Calculated properties

1. quadruple perovskite YbCu<sub>3</sub>Mn<sub>4</sub>O<sub>12</sub>: r2SCAN+U crystal density 6.79 g/cm3
2. a-In<sub>26.4</sub>Si<sub>5.1</sub>W<sub>4.7</sub>O<sub>63.8</sub>: r2SCAN+rVV10 (remark: a learned potential made the glass; this method failed its lab check; its conductivities tend to be low) Allen-Feldman thermal conductivity at 600 K 0.749 W m-1 K-1
3. Ag<sub>2</sub>Mn<sub>3</sub>V<sub>3</sub>O<sub>12</sub> (space group C2/c): DFT-r2SCAN V–O nearest-neighbor distance 1.69 Å, Mn–O nearest-neighbor distance 1.97 Å, Ag–O nearest-neighbor distance 2.42 Å
4. V<sub>5</sub>Si (space group Cmmm): DFT-PBEsol longitudinal sound velocity v<sub>l</sub> (polycrystalline) 6.841 km s⁻¹, S-wave velocity of the polycrystalline material 3.196 km s⁻¹, Debye temperature derived from elastic moduli 458.4 K